KInF3 (R-3, rhombohedral) was studied in r2SCAN meta-GGA, where its volume of the conventional unit cell (hexagonal axes) equals 554.0 Å³ and its number of formula units Z equals 6.
Ta10NiPt (C2/m, monoclinic) was studied in HSE06 hybrid DFT, where its unit cell volume (Z = 2) equals 411.2 Å³.
Within DFT-LDA, FeTaCSe2 (P3m1, trigonal) is found to have a volume of the conventional unit cell of 74.44 Å³, a number of atoms in the cell of 5 and a volume per atom of 14.89 Å³.
Pt2Si3 (P6_3/mmc, hexagonal) was studied in DFT (PBEsol), where its unit cell volume (Z = 2) equals 158.7 Å³.